[DFT (r2SCAN)] SrScAu [P4/nmm]: sizes of spin moments (with spin-orbit coupling, Sc) = 0.11 μB, net spin moment (with spin-orbit coupling) = 0.37 μB per formula unit
[DFT (r2SCAN)] Ta2MoCr [P4/mmm]: sizes of spin moments (with spin-orbit coupling, Ta) = 0.16 μB, sizes of spin moments (with spin-orbit coupling, Cr) = 1.09 μB
[DFT (r2SCAN)] RuPt2 [I4/mmm]: sizes of spin moments (with spin-orbit coupling, Ru) = 0.25 μB
[DFT (r2SCAN)] Ti6WZn5 [Cmmm]: sizes of spin moments (with spin-orbit coupling, Ti) = 0.15 μB
[DFT (r2SCAN)] RbAcCuO3 [C2/m]: sizes of spin moments (with spin-orbit coupling, Cu) = 0.44 μB
[DFT (r2SCAN)] Nb2CoPt [P4/mmm]: sizes of spin moments (with spin-orbit coupling, Co) = 1.44 μB
[DFT (r2SCAN)] Fe2IrGe [F-43m]: sizes of spin moments (with spin-orbit coupling, Ir) = 0.33 μB, net spin moment (with spin-orbit coupling) = 5.54 μB per formula unit
[DFT (r2SCAN)] Ca2RhIrZn [Imm2]: sizes of spin moments (with spin-orbit coupling, Rh) = 0.11 μB, sizes of spin moments (with spin-orbit coupling, Ir) = 0.09 μB, net spin moment (with spin-orbit coupling) = 0.19 μB per formula unit
[DFT (r2SCAN)] K3Tl3CoO8 [R-3m]: sizes of spin moments (with spin-orbit coupling, Co) = 0.92 μB, net spin moment (with spin-orbit coupling) = 1.00 μB per formula unit
[DFT (r2SCAN)] Gd3TaO7 [P-1]: sizes of spin moments (with spin-orbit coupling, Gd) = 6.81 μB
[DFT (r2SCAN)] WFeB3 [Cmcm]: sizes of spin moments (with spin-orbit coupling, Fe) = 1.67 μB
[DFT (r2SCAN)] SbP4O12 [P21]: sizes of spin moments (with spin-orbit coupling, Sb) = 0.16 μB
[r2SCAN+U] CuZn2WO6 [P1]: sizes of spin moments (with spin-orbit coupling, Cu) = 0.70 μB
[DFT (r2SCAN)] CuTaO3F [P-1]: sizes of spin moments (with spin-orbit coupling, Cu) = 0.70 μB
[DFT (r2SCAN)] U3Cu3Sn4 [I-43d]: sizes of spin moments (with spin-orbit coupling, U) = 2.20 μB
[DFT (r2SCAN)] ScVPt6 [P4/mmm]: sizes of spin moments (with spin-orbit coupling, V) = 1.41 μB
[DFT (r2SCAN)] InRhPuO6 [P-31c]: sizes of spin moments (with spin-orbit coupling, Pu) = 2.06 μB
[r2SCAN+U] CuPtO2 [Pmmm]: sizes of spin moments (with spin-orbit coupling, Cu) = 0.44 μB
[DFT (r2SCAN)] Ba2ZnIrO6 [Fm-3m]: sizes of spin moments (with spin-orbit coupling, Ir) = 1.05 μB, sizes of spin moments (with spin-orbit coupling, O) = 0.17 μB
[DFT (r2SCAN)] HfTi4Mn5 [P4/mmm]: sizes of spin moments (with spin-orbit coupling, Hf) = 0.53 μB, sizes of spin moments (with spin-orbit coupling, Ti) = 0.90 μB, net spin moment (with spin-orbit coupling) = 7.03 μB per formula unit
[r2SCAN+U] Ra2NbMoO6 [Fm-3m]: sizes of spin moments (with spin-orbit coupling, Mo) = 1.71 μB
[r2SCAN+rVV10] K2TlUS4 [P2/m]: sizes of spin moments (with spin-orbit coupling, U) = 1.08 μB
[DFT (r2SCAN)] Mg2Am3Sb3O14 [R-3m]: sizes of spin moments (with spin-orbit coupling, Am) = 5.25 μB, net spin moment (with spin-orbit coupling) = 17.51 μB per formula unit
[DFT (r2SCAN)] Mg3IrO6 [R-3]: sizes of spin moments (with spin-orbit coupling, Ir) = 1.10 μB
[r2SCAN+U] Li2RaMnV2O8 [P-3]: sizes of spin moments (with spin-orbit coupling, Mn) = 4.24 μB
[DFT (r2SCAN)] Mg3HfFe8 [R3m]: sizes of spin moments (with spin-orbit coupling, Mg) = 0.16 μB, sizes of spin moments (with spin-orbit coupling, Hf) = 0.62 μB, sizes of spin moments (with spin-orbit coupling, Fe) = 2.65 μB, net spin moment (with spin-orbit coupling) = 18.63 μB per formula unit
[DFT (r2SCAN)] Cs2Cu2PuO6 [R-3m]: sizes of spin moments (with spin-orbit coupling, Cu) = 0.41 μB, sizes of spin moments (with spin-orbit coupling, Pu) = 1.55 μB, sizes of spin moments (with spin-orbit coupling, O) = 0.17 μB
[DFT (r2SCAN)] Tl2PbCu(NO2)6 [Fmmm]: sizes of spin moments (with spin-orbit coupling, Cu) = 0.54 μB, net spin moment (with spin-orbit coupling) = 1.00 μB per formula unit
[r2SCAN+rVV10] Ca6RhSb2 [P-62m]: sizes of spin moments (with spin-orbit coupling, Rh) = 0.18 μB, net spin moment (with spin-orbit coupling) = 1.57 μB per formula unit
[r2SCAN+rVV10] InPuOTe2 [P4/nmm]: sizes of spin moments (with spin-orbit coupling, Pu) = 3.97 μB, net spin moment (with spin-orbit coupling) = 4.44 μB per formula unit
[r2SCAN+U] Ba2NpI8 [C2/m]: sizes of spin moments (with spin-orbit coupling, Np) = 3.05 μB
[r2SCAN+U] Rb2FeIF6 [I4/mmm]: sizes of spin moments (with spin-orbit coupling, Fe) = 4.01 μB